MS0 predicts that YAgSe₂ [Pmm2] has a volume of the unit cell of 95.64 Å³ and a number of formula units Z of 1.